- TaSi2(0001) [P6422]/AlAsO4(0001) [P3121]: r2SCAN+rVV10 with HSE06 band edges (remark: this method failed a lab check: a barrier's change between two metals on one substrate) electron barrier height 0.53 eV, hole barrier height 5.70 eV
- La3Sn7–InAlP2(001) interface: r2SCAN with HSE06 band edges (remark: this method failed its lab check) electron barrier height 0.44 eV, hole barrier height 1.79 eV
- ScNi2(100) [Fd-3m]/TeO2(100) [P41212]: r2SCAN+rVV10 with HSE06 band edges (remark: this method failed a lab check: a barrier's change between two metals on one substrate) electron barrier height 2.25 eV, hole barrier height 1.87 eV
- Pm-3m MgAg(111) on Pca21 CoAsS(010): r2SCAN+rVV10 with HSE06 band edges (remark: this method failed a lab check: a barrier's change between two metals on one substrate) electron barrier height 0.79 eV, hole barrier height 0.99 eV
- Hf5Si3–Si(110) interface, with Li segregation: r2SCAN with HSE06 band edges (remark: this method failed its lab check) electron barrier height 0.56 eV, hole barrier height 0.56 eV
- LaPb3(110) [Pm-3m]/Ca3PN(110) [Pm-3m]: r2SCAN+rVV10 with HSE06 band edges (remark: this method failed a lab check: a barrier's change between two metals on one substrate) electron barrier height 1.08 eV, hole barrier height 0.533 eV
- Cu(111) [Fm-3m]/MgBr2(0001) [P-3m1]: r2SCAN+rVV10 with HSE06 band edges (remark: this method failed a lab check: a barrier's change between two metals on one substrate) electron barrier height 1.69 eV, hole barrier height 3.76 eV
- TaO2(110) [P42/mnm]/Pd3P2S8(0001) [P-3m1]: r2SCAN+rVV10 with HSE06 band edges (remark: this method failed a lab check: a barrier's change between two metals on one substrate) electron barrier height 0.769 eV, hole barrier height 1.75 eV
- TaRu(101) [P4/mmm]/ZnSb2O6(100) [P42/mnm]: r2SCAN+rVV10 with HSE06 band edges (remark: this method failed a lab check: a barrier's change between two metals on one substrate) electron barrier height -0.60 eV, hole barrier height 3.41 eV
- TiNi2Ga–InGaAs2(001) interface: r2SCAN with HSE06 band edges (remark: this method failed its lab check) electron barrier height -0.13 eV, hole barrier height 0.65 eV
- Ni3B on InAlP2(001): r2SCAN with HSE06 band edges (remark: this method failed its lab check) electron barrier height 1.11 eV, hole barrier height 1.12 eV
- P-31c Ti6O(0001) on F-43m AlSb(111)B: r2SCAN+rVV10 with HSE06 band edges (remark: this method failed a lab check: a barrier's change between two metals on one substrate) electron barrier height 1.29 eV, hole barrier height 0.263 eV